Formula, Space group, Method, Remark, Result
CrGeO4, Cm, r2SCAN+U, -, unit cell volume 338.4 Å³; number of atoms in the cell 36
Ga3AlN2P2, Cm, AM05, -, unit cell volume (16 atoms) 246.1 Å³
Sc3B2NS, "R3m, no. 160", r2SCAN, -, "unit cell volume (hexagonal axes, Z = 3) 261.2 Å³; volume per atom 12.44 Å³"
La3YO6, "Cm, no. 8", r2SCAN+rVV10, -, unit cell volume 310.7 Å³; number of atoms in the cell 20; volume per atom 15.53 Å³
Ge2TeS2Se, "Cm, no. 8", LDA, -, unit cell volume 326.8 Å³; number of atoms in the cell 12
Cu2SnSiO6, "Pmm2, no. 25", PBEsol, not the ground state; doubtful: it relaxed to a cell whose proportions differ from the given one's by over 8%, unit cell volume 120.0 Å³; number of atoms in the cell 10
Os4Li3Si3, "C2/m, no. 12", PET-MAD-S 1.6 (machine-learned potential), -, unit cell volume (Z = 2) 242.7 Å³; volume per atom 12.13 Å³
Zn6MnO8, "Fm-3m, no. 225", PBE+U, -, unit cell volume 609.6 Å³; number of atoms in the cell 60
GdAlSi, "P-6m2, no. 187", r2SCAN, -, unit cell volume (3 atoms) 61.35 Å³; volume per atom 20.45 Å³
Ag2InGaTeSe3, "P1, no. 1", HSE06, -, unit cell volume 224.6 Å³; number of formula units Z 1
TaMoRu2Ni2Si6, "Cm, no. 8", BEEF-vdW, -, unit cell volume 364.5 Å³; number of formula units Z 2
Ti6AuPd, "Pm-3, no. 200", PBEsol, -, unit cell volume (8 atoms) 126.4 Å³